Simulation summary

formula  space group  theory  E above hull [meV per atom]  energy of cohesion [eV per atom]  volumetric mass density [g/cc]  formation energy per atom including spin-orbit coupling [eV per atom]
Cs2K3TlF6  C2/m, No. 12  r2SCAN  31  3.64  4.43  -2.686